DFT results

Formula & Symmetry & Functional & Result \\
\hline
hexagonal Mn3Ge & P63/mmc & r2SCAN0 & unit-cell volume (Z = 2) 133.0 Å³ \\
MoSSe & Cm & rVV10 & conventional cell volume (Z = 6) 358.4 Å³ \\
CaZnO2 & P3121 & r2SCAN+D3(BJ) & conventional cell volume 163.0 Å³; number of formula units Z 3 \\
Y2CaS2F4 & I4/mmm & r2SCAN & unit cell volume (18 atoms) 274.7 Å³ \\
Cs3KNa2P3H3 & R3 & PBEsol & unit cell volume (hexagonal axes, 36 atoms) 993.1 Å³ \\
La3YSb4 & Cmmm & PET-OMat-S (machine-learned potential) & conventional cell volume 540.8 Å³; number of formula units Z 2 \\
monoclinic NaOH & P21/m & PBE & unit-cell volume 67.37 Å³; number of atoms in the cell 6; volume per atom 11.23 Å³ \\
MgZrO3 & R-3 & r2SCAN & cell volume V (hexagonal axes, Z = 6) 348.2 Å³ \\